| Formula | Space group | Theory | Remark | Result |
|---|---|---|---|---|
| Mg2Si2As3P | C2 | r2SCAN | - | cell volume V 362.9 Å³; number of formula units Z 2 |
| Ca<sub>3</sub>Mg<sub>3</sub>N<sub>4</sub> | C2, No. 5 | r2SCAN | - | unit cell volume 302.1 Å³; number of atoms in the cell 20; volume per atom 15.10 Å³ |
| AlHfTe3 | R-3 | HSE06+D3 | - | cell volume (hexagonal axes, 30 atoms) 861.0 Å³; volume per atom 28.70 Å³ |
| Ni<sub>2</sub>ZrTiO<sub>6</sub> | R3, No. 146 | r2SCAN | - | volume of the unit cell (hexagonal axes) 319.1 Å³; number of formula units Z 3 |
| SrCu<sub>2</sub>Ga<sub>3</sub> | P6/mmm, No. 191 | PBEsol | - | unit cell volume (6 atoms) 103.2 Å³; volume per atom 17.20 Å³ |
| Li<sub>2</sub>Cu<sub>2</sub>IrO<sub>6</sub> | C2/m, No. 12 | r2SCAN+U | - | unit cell volume 227.3 Å³; number of formula units Z 2 |
| Pd<sub>6</sub>GeSi<sub>2</sub> | P-62m, No. 189 | OFR2 | - | unit cell volume (Z = 1) 128.8 Å³ |
| SrMnAs | P4/nmm | rVV10 | not the ground state | volume of the conventional unit cell (Z = 2) 143.9 Å³; volume per atom 23.98 Å³ |
| Y<sub>2</sub>TaNbO<sub>8</sub> | P2, No. 3 | PBE | - | unit cell volume (12 atoms) 150.2 Å³ |
| AgInSb2 | C2/m | PBE | - | conventional cell volume 205.8 Å³; number of atoms in the cell 8; volume per atom 25.72 Å³ |
| NiCo | Pm-3m, No. 221 | r2SCAN | - | unit cell volume 21.93 Å³; number of formula units Z 1; volume per atom 10.97 Å³ |
| Ca<sub>2</sub>Hg<sub>3</sub>Si | R-3m, No. 166 | SevenNet-0 (machine-learned potential) | - | cell volume V (hexagonal axes, 18 atoms) 437.5 Å³; volume per atom 24.31 Å³ |
| CuHf2N3 | R-3m | HSE06 | - | cell volume (hexagonal axes) 232.9 Å³; number of atoms in the cell 18; volume per atom 12.94 Å³ |
| BaRu<sub>2</sub>BGe<sub>2</sub> | P4/mmm, No. 123 | PET-OMAD-S (machine-learned potential) | - | unit cell volume (Z = 1) 105.6 Å³ |
| La<sub>3</sub>SnO | Pm-3m, No. 221 | r2SCAN | - | unit cell volume (Z = 1) 129.5 Å³ |
| PtPdPb<sub>4</sub> | P4/mmm, No. 123 | PBEsol | - | conventional cell volume 149.2 Å³; number of formula units Z 1; volume per atom 24.86 Å³ |
| ZrReS<sub>4</sub> | P-6m2, No. 187 | PBE+D3(BJ) | - | volume of the unit cell (Z = 1) 115.5 Å³; volume per atom 19.26 Å³ |
| SrBiS<sub>2</sub>Cl | C2/m, No. 12 | r2SCAN | - | unit cell volume 587.7 Å³; number of atoms in the cell 20 |
| half-Heusler TmNiSb | - | r2SCAN | - | cell volume (Z = 4) 250.0 Å³ |
| Hf4CuN2 | P63/mmc | r2SCAN | - | cell volume (Z = 2) 211.7 Å³ |
| CsLiTe | P63/mmc | HSE06 | - | unit cell volume 226.2 Å³; number of formula units Z 2 |
| α-tantalum | - | PET-OMat-S (machine-learned potential) | - | unit-cell volume 36.50 Å³; number of atoms in the cell 2 |
| TcAu<sub>2</sub>Tl<sub>5</sub> | P2<sub>1</sub>/m, No. 11 | r2SCAN | - | unit cell volume (80 atoms) 2030 Å³; volume per atom 25.37 Å³ |
| Ge<sub>3</sub>SnSe<sub>2</sub>Te<sub>2</sub> | P4/mmm, No. 123 | r2SCAN | - | unit-cell volume 208.1 Å³; number of formula units Z 1 |
| TiIr<sub>2</sub>O<sub>6</sub> | P-42<sub>1</sub>m, No. 113 | r2SCAN | - | unit cell volume 190.6 Å³; number of formula units Z 2 |
| Li<sub>2</sub>RuSi<sub>3</sub> | P6<sub>3</sub>/mmc, No. 194 | r2SCAN | - | unit cell volume (12 atoms) 169.6 Å³ |
| LuRh<sub>2</sub>As<sub>2</sub> | P4/nmm, No. 129 | PBE | - | volume of the unit cell (10 atoms) 176.7 Å³ |
| MgLa2WO6 | R-3 | PBE | - | conventional cell volume (hexagonal axes) 381.7 Å³; number of formula units Z 3; volume per atom 12.72 Å³ |
| gallium(III) selenide | P6<sub>1</sub>, No. 169 | HSE06 | - | cell volume (Z = 6) 765.5 Å³; volume per atom 25.52 Å³ |
| rock salt cesium fluoride | - | MACE-MPA-0 (a learned potential that was trained on PBE), at its own relaxed structure and not DFT's | - | volume of the unit cell (Z = 4) 225.9 Å³ |
| WTe | P6<sub>3</sub>/m, No. 176 | r2SCAN+rVV10 | - | unit cell volume 327.4 Å³; number of atoms in the cell 12 |
| HfNH | F-43m, No. 216 | HSE06 | - | cell volume V 119.9 Å³; number of atoms in the cell 12 |